Simulation summary

compound & symmetry & method & index of refraction at 589 nm for light polarized 11° from the c-axis & refractive index at 589 nm for light polarized along b & principal refractive index at 589 nm (45° from a) \\
\hline
In2Sn2Te5 & C2/m, monoclinic & r²SCAN+rVV10 shifted to the HSE06 gap & 3.36 & 3.78 & 3.80 \\